Calculated properties

Ce2CuGe3 (cerium copper germanide) [P-6m2] | r²SCAN+rVV10 | total spin moment per formula unit: 0.00 μB
BaBeH2F2 [Pnma] | r²SCAN0 | total spin moment per formula unit: 0.00 μB
NaGaO2 [I-42d] | r2SCAN | total spin moment per formula unit: 0.00 μB
Ag2AuTaTe4 (silver gold tantalum telluride) [P-42m] | r²SCAN+rVV10 | total spin moment per formula unit: 0.00 μB